Computed values

| formula | symmetry | theory | result |
|---|---|---|---|
| Sr2GeO4 | P21/c | vdW-DF3-opt2 | unit cell volume (Z = 4) 417.2 Å³; volume per atom 14.90 Å³ |
| Mg2SnS4 | I-42m | BLYP+D3(BJ) | unit cell volume 334.7 Å³; number of atoms in the cell 14 |
| tetragonal SnCdS2 | P4/mmm | MACE-MPA-0 (machine-learned potential) | unit cell volume (4 atoms) 91.49 Å³; volume per atom 22.87 Å³ |
| tetragonal ScMnPb | P4/nmm | r2SCAN+rVV10 | unit cell volume 129.7 Å³; number of formula units Z 2 |